Mg2Cd3S5 [R-3m], -2% biaxial strain in the (10-10) plane by DFT-HSE06 => calculated smallest direct gap 2.395 eV
Al3As2P [I-4m2], P = 3 GPa by DFT-HSE06 => calculated smallest direct gap 2.502 eV
AuF6GaNa2 [C2/m], +1% (100) biaxial strain by M05-2X => calculated smallest direct gap 8.380 eV
Al2INaS3 [Cm] by DD-RSH-CAM => calculated smallest direct gap 4.559 eV
Mg2Se3Te2Zn3 [R3m] by DFT-HSE06 => calculated smallest direct gap 1.443 eV
Na2UO4 [Pbam] by mTASK => calculated smallest direct gap 2.448 eV
F3Sc [P63/mmc] by LC-ωPBE => calculated smallest direct gap 13.43 eV
Li14N6O3P2 [P-3], -1.2% (0001) biaxial strain by TPSS => calculated smallest direct gap 4.117 eV